Compound & Symmetry & Functional & Calculated single-spin-channel band gap [eV] \\
\hline
MoV3Rb2F12 & R-3m, no. 166 & HSE06 & 8.37 \\
RuCoSe4 & P21/c, no. 14 & HSE06 & 1.46 \\
In2MnSbSe6 & C2/c, no. 15 & HSE06 & 1.78 \\
K2LiCu2Cl6 & C2/m & HSE06 & 5.28 \\
Y2CmN3 & P-3m1, no. 164 & HSE06 & 1.61 \\
Fr2CuO2 & I4/mmm & HSE06 & 3.94 \\
Ni2Ag2F7 & Fd-3m, no. 227 & HSE06 & 4.32 \\
RhMnSbO6 & P-31c, no. 163 & HSE06 & 3.50 \\
FeCa2O4 & I4/mmm, no. 139 & HSE06 & 2.16 \\
Mn2AgTl3Br9 & P-3m1, no. 164 & HSE06 & 4.46 \\